DFT results

compound & symmetry & case & method & remark & result \\
\hline
Y3Ag2Si4 & C2/m & - & HSE12s+SOC & - & N(E) within ~0.2 eV of E_F 0.273 states/eV per atom \\
Sn5Te6 & C2/m & (110) surface, slab thickness = 12.4 Å & PBEsol & - & N(E) within ~0.2 eV of E_F 0.497 states/eV per atom \\
NaO3 & Imm2 & (010) surface, 10.8 Å film & HSE06 & - & N(E) within ~0.2 eV of E_F 0.219 states/eV per atom \\
Ni3Sb2 & Ibam & +2% biaxial strain in the (001) plane & r2SCAN & - & N(E) within ~0.2 eV of E_F 0.433 states/eV per atom; E(ε) − E(0) 6.993 meV/atom; average of the two in-plane principal stresses (tension taken as positive) 3.406 GPa \\
Ge2Si & I4/mcm & - & r2SCAN & - & N(E) within ~0.2 eV of E_F 0.363 states/eV per atom \\
Ba4Ga3Pb & Pmm2 & using the Ba4Ga3Ge cell parameters & MS-B86bl & - & N(E) within ~0.2 eV of E_F 1.011 states/eV per atom \\
Au2InGa4 & C2/m & - & r2SCAN & - & N(E) within ~0.2 eV of E_F 0.302 states/eV per atom \\
YRh2Al2 & I4/mmm & using the YCo2Al2 cell parameters & r2SCAN & - & N(E) within ~0.2 eV of E_F 0.490 states/eV per atom; G_Hill 32.40 GPa; Hill-averaged Young's modulus 92.44 GPa; single-crystal elastic constant C11 248.2 GPa; single-crystal elastic constant C12 162.3 GPa; single-crystal elastic constant C13 205.1 GPa \\
Ag3Si2 & R-3m & on the lattice of Cu3Si2 & r2SCAN+SOC & - & N(E) within ~0.2 eV of E_F 0.229 states/eV per atom \\
MnFe2MgN & P4/mmm & - & SOGGA & - & N(E) within ~0.2 eV of E_F 0.797 states/eV per atom; spin polarization near E_F -26.61 %; G_Hill 112.0 GPa; Hill-averaged Young's modulus 283.4 GPa; single-crystal elastic constant C11 345.4 GPa; single-crystal elastic constant C12 110.3 GPa \\
TiTaNb2 & F-43m & using the TiTaW2 cell parameters & LDA & - & N(E) within ~0.2 eV of E_F 1.675 states/eV per atom; mean Fermi velocity ⟨v_F⟩ 4.355 10⁵ m/s \\
TiNb6Pb & Amm2 & using the TiNb6Ga cell parameters & PBEsol & - & N(E) within ~0.2 eV of E_F 0.962 states/eV per atom \\
MgGa3O & Pm-3m & - & r2SCAN & - & N(E) within ~0.2 eV of E_F 0.404 states/eV per atom \\
MgIr2Pb2 & Pmmn & on the lattice of MgIr2Sn2 & MS1 & - & N(E) within ~0.2 eV of E_F 0.416 states/eV per atom \\
TiAgGa & P63/mmc & +0.5% biaxial strain in the (0001) plane & optB88-vdW & - & N(E) within ~0.2 eV of E_F 0.928 states/eV per atom \\
HfMoNiSi2 & I-4m2 & on the lattice of HfCoNiSi2 & PBEsol & - & N(E) within ~0.2 eV of E_F 0.679 states/eV per atom \\
Ni2CuIn2 & P-3m1 & +3% (0001) biaxial strain & r2SCAN & - & N(E) within ~0.2 eV of E_F 0.561 states/eV per atom; E(ε) − E(0) 17.45 meV/atom; average of the two in-plane principal stresses (tension taken as positive) 5.640 GPa \\
TaMoIrRh & Pmmm & - & LDA & - & N(E) within ~0.2 eV of E_F 0.759 states/eV per atom \\
Sc3VRu4 & R-3m & - & r2SCAN & - & N(E) within ~0.2 eV of E_F 0.527 states/eV per atom \\
CuIn2 & I4/mcm & using the AuIn2 cell parameters & PBEsol+SOC & - & N(E) within ~0.2 eV of E_F 0.407 states/eV per atom \\
Mn2RhB2 & Cmmm & applied [010]–[001] shear of +4.5% & HSE06 & - & N(E) within ~0.2 eV of E_F 0.219 states/eV per atom; spin polarization near E_F 35.53 %; maximum site-projected spin moment 3.759 μB; E(ε) − E(0) 9.108 meV/atom; τ_shear 6.068 GPa \\
Al4GaN4As & I-4m2 & - & PBEsol & doubtful & N(E) within ~0.2 eV of E_F 0.127 states/eV per atom \\
Y2Zn6Ga & P-3m1 & - & PBEsol & - & N(E) within ~0.2 eV of E_F 0.571 states/eV per atom \\
Sr2PdPtAu2Al4 & Amm2 & - & PBEsol & - & N(E) within ~0.2 eV of E_F 0.520 states/eV per atom \\